Calculated properties

Within r²SCAN, monoclinic Bi1 Na1 O12 P4 in P2_1/c is found to have a n(O 2p) per atom summed over filled states of 5.0 and a normalized first moment of the occupied O 2p projected density of states about the VBM of -2.79 eV.

Within r²SCAN, tetragonal Cu1 Li1 Np2 O2 Se2 in P-4m2 is found to have a n(Cu 3d) per atom summed over filled states of 9.8, a normalized first moment of the occupied Cu 3d projected density of states about the VBM of -3.00 eV, a n(Np 6d) per atom summed over filled states of 1.4, a normalized first moment of the occupied Np 6d projected density of states about the VBM of -4.98 eV, a n(Np 5f) per atom summed over filled states of 4.2 and a normalized first moment of the occupied Np 5f projected density of states about the VBM of -0.53 eV.

Within r²SCAN+rVV10, triclinic C8H8Cl2O4S in P-1 is found to have a n(C 2p) per atom summed over filled states of 2.5, a normalized first moment of the occupied C 2p projected density of states about the VBM of -5.43 eV, a n(H 1s) per atom summed over filled states of 0.6, a normalized first moment of the occupied H 1s projected density of states about the VBM of -5.56 eV, a n(O 2p) per atom summed over filled states of 4.5 and a normalized first moment of the occupied O 2p projected density of states about the VBM of -4.17 eV.

Within r²SCAN, monoclinic Co1 Pu1 S3 Tl1 in P2_1/m is found to have a n(Tl 6s) per atom summed over filled states of 1.9, a normalized first moment of the occupied Tl 6s projected density of states about the VBM of -4.93 eV, a n(Tl 6p) per atom summed over filled states of 0.8, a n(Co 3d) per atom summed over filled states of 7.6, a normalized first moment of the occupied Co 3d projected density of states about the VBM of -2.51 eV and a n(Pu 6d) per atom summed over filled states of 2.2.

Within r²SCAN+rVV10, tetragonal Ca4 S1 Sb2 in I4/mmm is found to have a n(Sb 5s) per atom summed over filled states of 1.8, a normalized first moment of the occupied Sb 5s projected density of states about the VBM of -8.31 eV, a n(Sb 5p) per atom summed over filled states of 4.9, a normalized first moment of the occupied Sb 5p projected density of states about the VBM of -1.40 eV, a n(S 3p) per atom summed over filled states of 5.4 and a normalized first moment of the occupied S 3p projected density of states about the VBM of -4.23 eV.

Within r²SCAN, tetragonal Ag1 Al3 La1 in I4mm is found to have a n(La 5d) per atom summed over filled states of 2.3, a normalized first moment of the occupied La 5d projected density of states about EF of -2.04 eV, a n(La 4f) per atom summed over filled states of 0.1, a normalized first moment of the occupied La 4f projected density of states about EF of -1.57 eV, a n(Ag 4d) per atom summed over filled states of 9.7 and a normalized first moment of the occupied Ag 4d projected density of states about EF of -5.83 eV.

Within r²SCAN+rVV10, tetragonal La5 Pd1 Se4 in I4/mmm is found to have a n(La 5d) per atom summed over filled states of 2.1, a normalized first moment of the occupied La 5d projected density of states about EF of -2.92 eV, a n(La 4f) per atom summed over filled states of 0.2, a normalized first moment of the occupied La 4f projected density of states about EF of -2.41 eV, a n(Pd 4d) per atom summed over filled states of 9.2 and a normalized first moment of the occupied Pd 4d projected density of states about EF of -3.36 eV.

Within r²SCAN, orthorhombic Co1 Hf1 P1 in Pnma is found to have a n(Hf 5d) per atom summed over filled states of 3.3, a normalized first moment of the occupied Hf 5d projected density of states about EF of -3.43 eV, a n(Co 3d) per atom summed over filled states of 8.0, a normalized first moment of the occupied Co 3d projected density of states about EF of -2.08 eV, a n(P 3p) per atom summed over filled states of 3.7 and a normalized first moment of the occupied P 3p projected density of states about EF of -5.35 eV.

Within r²SCAN, ScAg8Al4 in I4/mmm is found to have a n(Sc 3d) per atom summed over filled states of 1.8, a normalized first moment of the occupied Sc 3d projected density of states about EF of -1.58 eV, a n(Ag 4d) per atom summed over filled states of 9.8, a normalized first moment of the occupied Ag 4d projected density of states about EF of -5.41 eV, a n(Al 3p) per atom summed over filled states of 2.8 and a normalized first moment of the occupied Al 3p projected density of states about EF of -3.59 eV.

YPtAl2 in Pnma was studied in r²SCAN, where its n(Y 4d) per atom summed over filled states equals 2.1, its normalized first moment of the occupied Y 4d projected density of states about EF equals -2.43 eV, its n(Pt 5d) per atom summed over filled states equals 9.0, its normalized first moment of the occupied Pt 5d projected density of states about EF equals -4.21 eV, its n(Al 3p) per atom summed over filled states equals 2.3 and its normalized first moment of the occupied Al 3p projected density of states about EF equals -3.17 eV.

monoclinic Ga2 Sc8 Sn1 in C2/m was studied in r²SCAN, where its n(Sc 3d) per atom summed over filled states equals 1.9, its normalized first moment of the occupied Sc 3d projected density of states about EF equals -1.17 eV, its n(Ga 4s) per atom summed over filled states equals 1.3, its normalized first moment of the occupied Ga 4s projected density of states about EF equals -6.54 eV, its n(Ga 4p) per atom summed over filled states equals 2.9 and its normalized first moment of the occupied Ga 4p projected density of states about EF equals -2.00 eV.

monoclinic Np1 Sb1 Se4 in C2/m was studied in r²SCAN+rVV10, where its n(Np 6d) per atom summed over filled states equals 2.3, its n(Np 5f) per atom summed over filled states equals 3.9, its normalized first moment of the occupied Np 5f projected density of states about EF equals -1.00 eV, its n(Sb 5s) per atom summed over filled states equals 1.8, its normalized first moment of the occupied Sb 5s projected density of states about EF equals -8.86 eV and its n(Sb 5p) per atom summed over filled states equals 2.5.

Within r²SCAN, delafossite YbAgO2 is found to have a n(Ag 4d) per atom summed over filled states of 9.7, a normalized first moment of the occupied Ag 4d projected density of states about the VBM of -3.04 eV, a n(Yb 5d) per atom summed over filled states of 1.3, a normalized first moment of the occupied Yb 5d projected density of states about the VBM of -3.41 eV, a n(Yb 4f) per atom summed over filled states of 13.1 and a normalized first moment of the occupied Yb 4f projected density of states about the VBM of -1.56 eV.

CoNi2Ir8 in C2/m was studied in r²SCAN, where its n(Co 3d) per atom summed over filled states equals 7.6, its normalized first moment of the occupied Co 3d projected density of states about EF equals -2.79 eV, its n(Ni 3d) per atom summed over filled states equals 8.8, its normalized first moment of the occupied Ni 3d projected density of states about EF equals -2.10 eV, its n(Ir 5d) per atom summed over filled states equals 7.9 and its normalized first moment of the occupied Ir 5d projected density of states about EF equals -3.85 eV.

Ni5Zn2B2 in Cmce was studied in r²SCAN, where its n(Ni 3d) per atom summed over filled states equals 8.9, its normalized first moment of the occupied Ni 3d projected density of states about EF equals -2.37 eV, its n(Zn 3d) per atom summed over filled states equals 10, its normalized first moment of the occupied Zn 3d projected density of states about EF equals -7.54 eV, its n(B 2p) per atom summed over filled states equals 2.8 and its normalized first moment of the occupied B 2p projected density of states about EF equals -5.56 eV.

monoclinic Ag5 Ga4 Zn2 in C2/m was studied in r²SCAN, where its n(Ga 4p) per atom summed over filled states equals 2.5 and its normalized first moment of the occupied Ga 4p projected density of states about EF equals -3.80 eV.

Within r²SCAN+U, rhombohedral Al1 Cr1 In2 O6 in R3 is found to have a n(In 5s) per atom summed over filled states of 0.5, a normalized first moment of the occupied In 5s projected density of states about the VBM of -5.57 eV, a n(In 5p) per atom summed over filled states of 0.7, a normalized first moment of the occupied In 5p projected density of states about the VBM of -3.98 eV, a n(Al 3p) per atom summed over filled states of 0.6 and a normalized first moment of the occupied Al 3p projected density of states about the VBM of -4.54 eV.

Within r²SCAN, tetragonal Ga2 Pt1 Zr5 in I4/mcm is found to have a n(Zr 4d) per atom summed over filled states of 3.0, a normalized first moment of the occupied Zr 4d projected density of states about EF of -1.58 eV, a n(Pt 5d) per atom summed over filled states of 8.8, a normalized first moment of the occupied Pt 5d projected density of states about EF of -3.82 eV, a n(Ga 4s) per atom summed over filled states of 1.1 and a normalized first moment of the occupied Ga 4s projected density of states about EF of -6.63 eV.

Within r²SCAN, Sc9MgZr2 in P4/mmm is found to have a n(Sc 3d) per atom summed over filled states of 1.8, a normalized first moment of the occupied Sc 3d projected density of states about EF of -0.91 eV, a n(Zr 4d) per atom summed over filled states of 3.4 and a normalized first moment of the occupied Zr 4d projected density of states about EF of -0.93 eV.

orthorhombic Ca1 Ga2 Ge2 Sr2 in Immm was studied in r²SCAN, where its n(Ga 4s) per atom summed over filled states equals 1.1, its normalized first moment of the occupied Ga 4s projected density of states about EF equals -7.09 eV, its n(Ga 4p) per atom summed over filled states equals 2.6, its normalized first moment of the occupied Ga 4p projected density of states about EF equals -3.07 eV, its n(Ge 4s) per atom summed over filled states equals 1.5 and its normalized first moment of the occupied Ge 4s projected density of states about EF equals -8.50 eV.

monoclinic As1 O5 Pu1 Tl1 in C2/c was studied in r²SCAN+U, where its n(O 2p) per atom summed over filled states equals 4.8 and its normalized first moment of the occupied O 2p projected density of states about the VBM equals -3.10 eV.

Within r²SCAN, orthorhombic Ag2 La1 Ni1 in Cmcm is found to have a n(La 5d) per atom summed over filled states of 2.4, a normalized first moment of the occupied La 5d projected density of states about EF of -2.33 eV, a n(La 4f) per atom summed over filled states of 0.2, a normalized first moment of the occupied La 4f projected density of states about EF of -1.87 eV, a n(Ni 3d) per atom summed over filled states of 9.0 and a normalized first moment of the occupied Ni 3d projected density of states about EF of -1.38 eV.

Fe3Rh12Cu in P4/mmm was studied in r²SCAN, where its n(Fe 3d) per atom summed over filled states equals 6.4, its normalized first moment of the occupied Fe 3d projected density of states about EF equals -3.68 eV, its n(Rh 4d) per atom summed over filled states equals 8.3, its normalized first moment of the occupied Rh 4d projected density of states about EF equals -2.84 eV, its n(Cu 3d) per atom summed over filled states equals 9.7 and its normalized first moment of the occupied Cu 3d projected density of states about EF equals -2.70 eV.

Fe3RhAs4 in Pm was studied in r²SCAN, where its n(Fe 3d) per atom summed over filled states equals 6.8, its normalized first moment of the occupied Fe 3d projected density of states about EF equals -2.67 eV, its n(Rh 4d) per atom summed over filled states equals 8.3, its normalized first moment of the occupied Rh 4d projected density of states about EF equals -3.26 eV, its n(As 4s) per atom summed over filled states equals 1.7 and its normalized first moment of the occupied As 4s projected density of states about EF equals -11.98 eV.